crystal & space group & theory & remark & result \\
\hline
Na3Rh2NpS6 & C2/m & r2SCAN meta-GGA & - & total magnetization per formula unit 0.00 μB \\
CaFe3Ti4O12 & Im-3 & r2SCAN+U & the magnetic order is undecided & magnetic moment 12.0 μB/formula unit \\
Pu3Au4Zn2 & C2/m & r2SCAN meta-GGA & - & total magnetic moment 0.00 μB per formula unit \\
LaPdBi2 & P4/nmm & r2SCAN+rVV10 & - & total spin moment per formula unit 0.00 μB \\
GePoO4 & I4_1/amd & r2SCAN meta-GGA & - & total spin moment 0.00 μB per formula unit \\
Rb3MnNiO4 & Cmcm & PBE+U & another spin order may be lower & magnetic moment 4.00 μB per formula unit \\
Re9C & P-6m2 & r2SCAN meta-GGA & - & net magnetic moment 0.00 μB per formula unit \\
BiMnCrO6 & P4_2nm & PBE+U & - & net magnetic moment 0.00 μB per formula unit \\
FeTaS4 & P-6m2 & WC & another spin order may be lower & magnetic moment per formula unit 1.45 μB \\
Ni2TiIn & Fm-3m & GGA-PBEsol & - & total magnetic moment 0.00 μB per formula unit \\
Mn2CoSi3 & Pnma & r2SCAN meta-GGA & - & net moment 0.00 μB/formula unit \\
Tl2WO4 & P-3m1 & r2SCAN meta-GGA & - & magnetic moment per formula unit 0.00 μB \\
RbNa2NpBr6 & R3 & r2SCAN+rVV10 & - & total spin moment 4.0 μB/formula unit \\
PaNiGe & F-43m & r2SCAN meta-GGA & - & total magnetic moment 0.71 μB/formula unit \\
Cs2VSe2S & C2/m & r2SCAN+rVV10 & - & total moment μ_tot 0.00 μB per formula unit \\
Pb2NiO3F & P4/nmm & r2SCAN+rVV10 & another spin order may be lower & total moment μ_tot 1.03 μB per formula unit \\